DFT results

ScSbTe (Pnma) / vdW-DF-cx / theoretical density: 6.60 g/cm3 / decomposition energy (negative if stable): 0 meV/atom